| compound | space group | method | remark | result |
|---|---|---|---|---|
| VSi2 (vanadium disilicide) | Fddd, no. 70 | r²SCAN | - | unit cell volume (24 atoms) 300.2 Å³; volume per atom 12.51 Å³ |
| Zr4Al3 | P6/mmm, no. 191 | CHGNet 0.3.0 (machine-learned potential) | - | unit cell volume (7 atoms) 138.9 Å³ |
| ZrNiAuSi2 | I-4m2, no. 119 | PBEsol | - | unit cell volume (Z = 2) 150.5 Å³ |
| Ba2TiNbSe6 | P-3m1 | PBEsol | - | unit cell volume 252.4 Å³; number of atoms in the cell 10 |
| MgSc2SnO6 | P-6m2, no. 187 | PBEsol | - | unit cell volume (Z = 1) 119.2 Å³ |
| wurtzite-derived Mg2SbN3 | Cmc21 | HSE06 | - | unit cell volume (24 atoms) 322.5 Å³; volume per atom 13.44 Å³ |
| Li3TaO4 (lithium orthotantalate) | P2/c, no. 13 | r²SCAN | - | unit cell volume 149.0 Å³; number of atoms in the cell 16 |
| Hg2AsF | R3m, no. 160 | PBEsol | - | unit cell volume (hexagonal axes) 291.9 Å³; number of atoms in the cell 12; volume per atom 24.32 Å³ |
| TiS2 (titanium disulfide) | R-3m, no. 166 | rVV10 | - | unit cell volume (hexagonal axes) 190.5 Å³; number of atoms in the cell 9; volume per atom 21.17 Å³ |
| Sr5BaO6 | C2/m | rigid-ion Morse (force field) | - | unit cell volume 423.2 Å³; number of atoms in the cell 24; volume per atom 17.63 Å³ |
| Sr2HfSnO6 | C2/m, no. 12 | LDA | - | unit cell volume 259.6 Å³; number of atoms in the cell 20 |
| V5Ge3 | I4/mcm, no. 140 | HSEsol | - | unit cell volume (Z = 4) 438.1 Å³ |
| La10MgTi7O30 | P3, no. 143 | r²SCAN | - | unit cell volume (48 atoms) 593.3 Å³ |
| RbNaMgBr2Cl2 | Pmc21, no. 26 | r²SCAN | - | unit cell volume (Z = 4) 760.8 Å³ |
| Ti3Si2 | P4/mbm, no. 127 | optB86b-vdW | - | unit cell volume 150.8 Å³; number of formula units Z 2 |
| VSnSe4 | C2/m, no. 12 | r²SCAN+D3(BJ) | - | unit cell volume (Z = 4) 557.6 Å³; volume per atom 23.23 Å³ |
| CaGa2Br5Cl | P1, no. 1 | r²SCAN+rVV10 | - | unit cell volume (9 atoms) 282.2 Å³ |
| Tl2PdF6 | P-3m1, no. 164 | r²SCAN | - | unit cell volume 143.2 Å³; number of formula units Z 1 |
| AuYTe2 | P3m1, no. 156 | PET-OMat-S (machine-learned potential) | doubtful: it relaxed to a cell whose proportions differ from the given one's by over 8% | unit cell volume 141.0 Å³; number of formula units Z 1; volume per atom 35.24 Å³ |
| LiVF3 | R-3, no. 148 | r²SCAN+rVV10 | - | unit cell volume (hexagonal axes, Z = 6) 313.2 Å³ |
| AgCu3O4 | P42/m, no. 84 | r²SCAN | - | unit cell volume 179.4 Å³; number of atoms in the cell 16 |
| CdPbSTe | R3m, no. 160 | PET-OMat-S (machine-learned potential) | - | unit cell volume (hexagonal axes, Z = 3) 332.8 Å³; volume per atom 27.74 Å³ |
| 3R delafossite YCuO2 | - | r²SCAN+rVV10 | - | unit cell volume (hexagonal axes, 12 atoms) 182.2 Å³ |
| KBeP | P63/mmc, no. 194 | MACE-MPA-0 (machine-learned potential) | - | unit cell volume (Z = 2) 128.5 Å³; volume per atom 21.42 Å³ |
| Hf3ZrO8 | Amm2, no. 38 | PBEsol | - | unit cell volume 262.7 Å³; number of formula units Z 2 |
| KIBr2 | Pnma, no. 62 | r²SCAN+rVV10 | - | unit cell volume 543.7 Å³; number of atoms in the cell 16 |
| KGaPo2 | I4/mcm | PBEsol | - | unit cell volume 530.7 Å³; number of atoms in the cell 16 |
| Ta3MoW2C3 | P3m1, no. 156 | PBEsol | - | unit cell volume 116.3 Å³; number of formula units Z 1 |
| Ba2AlTaO6 | Fm-3m | PBEsol | - | unit cell volume (Z = 4) 500.3 Å³ |
| MnPd3Cu4 | I4/mmm, no. 139 | r²SCAN | - | unit cell volume (Z = 2) 212.0 Å³ |
| ZrS (zirconium monosulfide) | P4/nmm, no. 129 | MACE-MPA-0 (machine-learned potential) | - | unit cell volume (Z = 2) 72.50 Å³ |
| Ga2BAs2Sb | Imm2 | r²SCAN | - | unit cell volume (Z = 2) 253.2 Å³ |